First-principles data

At the rSCAN level, 4H-Ge shows a unit cell volume of 182.7 Å³ and a number of atoms in the cell of 8.

According to PBEsol, KICl [Cm, no. 8] has a unit cell volume of 473.3 Å³ and a number of formula units Z of 4.

According to r²SCAN, BaNi4TlAs4 [Cmmm, no. 65] has a unit cell volume of 398.2 Å³ and a number of atoms in the cell of 20.

According to mBEEF, NbVRu [I4mm] has a conventional cell volume (Z = 2) of 88.07 Å³ and a volume per atom of 14.68 Å³.

At the r²SCAN level, Tc [Im-3m, no. 229] shows a volume of the unit cell (2 atoms) of 28.65 Å³ and a volume per atom of 14.32 Å³.

At the PBEsol level, Ga2PAs [Pmc21] shows a volume of the unit cell of 170.5 Å³, a number of atoms in the cell of 8 and a volume per atom of 21.31 Å³.

At the PBEsol level, CrPd4Au3 [I4/mmm, no. 139] shows a unit cell volume of 244.3 Å³ and a number of atoms in the cell of 16.

According to PBE, CdHgSeTe [P3m1, no. 156] has a conventional cell volume of 133.2 Å³ and a number of formula units Z of 1.

At the HSE12s level, InAl2N2P [Cm] shows a cell volume (Z = 2) of 180.3 Å³.

According to r²SCAN, MnRu5Al6 [Cmmm, no. 65] has a unit cell volume (24 atoms) of 321.4 Å³ and a volume per atom of 13.39 Å³.

According to r²SCAN, OF2 [Aea2, no. 41] has a unit cell volume of 189.1 Å³ and a number of formula units Z of 4.

At the r²SCAN level, SrY2F8 [C2/m, no. 12] shows a unit-cell volume of 290.2 Å³ and a number of formula units Z of 2.

According to LDA, Sc2SSeTe [R3m] has a unit-cell volume (hexagonal axes) of 356.9 Å³, a number of formula units Z of 3 and a volume per atom of 23.79 Å³.

According to SevenNet-l3i5 (machine-learned potential), Pd7Ag2 [P-31m, no. 162] has a cell volume (Z = 1) of 143.2 Å³ and a volume per atom of 15.91 Å³.

According to r²SCAN, Cd7BeSeTe7 [R3m, no. 160] has a volume of the conventional unit cell (hexagonal axes) of 1578 Å³ and a number of atoms in the cell of 48.

According to r2SCAN+rVV10, PbInSeI [Pmmn, no. 59] has a unit cell volume (8 atoms) of 255.9 Å³.

At the rev-vdW-DF2 level, Cu3Au-type Cu3Pt shows a unit cell volume of 50.87 Å³ and a number of formula units Z of 1.

At the PBEsol level, SnSi3C4 [P3m1, no. 156] shows a cell volume V (8 atoms) of 93.36 Å³.

At the PBEsol level, InGa3P3As [R3m, no. 160] shows a unit cell volume (hexagonal axes) of 527.8 Å³ and a number of formula units Z of 3.

At the r²SCAN level, Al4P3As [P-4m2] shows a conventional cell volume of 168.4 Å³, a number of formula units Z of 1 and a volume per atom of 21.05 Å³.

At the PBE level, BaPt2S3 [P41212, no. 92] shows a cell volume V (24 atoms) of 587.5 Å³.

At the PET-OMat-S (machine-learned potential) level, PtNi3Si4 [Pm, no. 6] shows a unit cell volume (16 atoms) of 207.6 Å³.

At the r2SCAN+rVV10 level, Au3SeF [R3m, no. 160] shows a volume of the unit cell (hexagonal axes) of 309.1 Å³ and a number of formula units Z of 3.

According to PBE, Sc2O3 [Pbcn, no. 60] has a conventional cell volume of 231.5 Å³ and a number of formula units Z of 4.

According to N12, KRbAuBr3Cl [Pm] has a unit-cell volume of 249.9 Å³, a number of formula units Z of 1 and a volume per atom of 35.70 Å³.

According to HSE06, Sc2YAlN4 [P3m1, no. 156] has a volume of the conventional unit cell (8 atoms) of 110.6 Å³.

At the MACE-MPA-0+D3(BJ) (machine-learned potential) level, LiZnBO3 [P-1, no. 2] shows a volume of the unit cell of 123.5 Å³ and a number of atoms in the cell of 12.

At the r2SCAN+D3(BJ) level, ZrTiSe2S2 [P2/m] shows a unit cell volume (12 atoms) of 267.4 Å³ and a volume per atom of 22.28 Å³.

According to r²SCAN, Y2ZrIn [P4/mmm] has a volume of the unit cell (4 atoms) of 107.3 Å³ and a volume per atom of 26.83 Å³.

At the vdW-DF-C09 level, α-In2Te3 shows a conventional cell volume (180 atoms) of 6300 Å³.

At the MACE-MPA-0 (machine-learned potential) level, In2Ga3As2Sb3 [Imm2, no. 44] shows a unit cell volume of 595.1 Å³ and a number of atoms in the cell of 20.

At the LDA level, CsHSe [P-1, no. 2] shows a conventional cell volume (Z = 2) of 182.4 Å³ and a volume per atom of 30.39 Å³.